Computed values

With r2SCAN+rVV10, we obtain for the CsCl-type TiRe(100)/fcc Cu(111) interface, lattice match 3 a work of separation per unit area of 4.18 J m-2, a smallest cross-interface atomic separation of 2.54 angstrom and a work function of TiRe minus that of Cu of -0.243 eV.
Calculations on Bi1 Cr2 Na3 S6 in C2/m, monoclinic with HSE yield a calculated band gap of 1.83 eV.